DFT results

Within r2SCAN meta-GGA, Rh2WO6 (P4_2/mnm) is found to have a bulk elastic modulus of 256 GPa. Within HSE06+D3, C8H18As2O4 (C2/m) (at 4 GPa) is found to have a computed direct gap Eg,dir of 5.408 eV. Scandium substituting for hafnium (Sc_Hf) in HfO2 (Pca2_1) was studied in HSE06 hybrid DFT, where its (0/−1) defect level above the top of the valence band equals 0.71 eV and its (0/−1) defect level below the bottom of the conduction band equals 5.37 eV. Selenium at a substitutional site (Se_C) in cubic diamond (C) was studied in HSE06 hybrid DFT, where its zero-phonon line (ZPL) for hole capture at q = +1 equals 2.90 eV, its structural relaxation energy after a defect of charge +1 captures a hole equals 0.68 eV, its average phonon energy ⟨ħω⟩ for hole trapping at a defect of charge +1 equals 91 meV, its Huang–Rhys factor S (lower bound, hole capture, q = +1) equals 7.5, its classical energy barrier for hole capture by multiphonon emission at charge +1 equals 1.80 eV and its emission peak energy for radiative hole capture in charge state +1 equals 2.22 eV. Within r²SCAN+rVV10 and r²SCAN, WMo3S8 (P-6m2) is found to have an average longitudinal optical (LO) phonon energy of 49 meV. KLi2PaBr8 (C2/m) was studied in r²SCAN+rVV10, where its density-of-states mass of conduction electrons equals 28 m₀, its conduction band effective density of states Nc at 300 K equals 3.8e+21 cm⁻³, its energy offset of the second conduction band from the first equals 0.17 eV, its hole eff. mass equals 3.6 m₀, its effective hole mass for density of states calculations equals 5.0 m₀ and its VB effective density of states at 300 K equals 2.8e+20 cm⁻³. α-GaN was studied in r2SCAN meta-GGA, where its maximum Pockels coefficient r_max equals 0.56 pm/V, its largest product of the cubed refractive index and the Pockels coefficient equals 7.31 pm/V and its maximum n³r/ε with ε along the applied field equals 0.69 pm/V. MoPO4 (Cmcm) was studied in r²SCAN+U, where its stiffness coefficient c11 equals 290 GPa, its stiffness coefficient c12 equals 85.5 GPa, its stiffness coefficient c13 equals 134 GPa, its stiffness coefficient c22 equals 130 GPa, its stiffness coefficient c23 equals 68.4 GPa and its stiffness coefficient c33 equals 160 GPa.